DFT results

compound & symmetry & theory & result \\
\hline
Zr$_3$Ni$_4$Bi$_4$ & I$\bar{4}$2m, no. 121 & r²SCAN & electron Frohlich coupling 0.149; electron polaron binding 4.2 meV; electron polaron mass 0.65 m_e; hole Frohlich coupling 0.166; hole polaron binding 4.7 meV; hole polaron mass 0.68 m_e \\
Cd$_4$MgSe$_4$Te & Imm2, no. 44 & r²SCAN & volume 29.6 Å³ per atom \\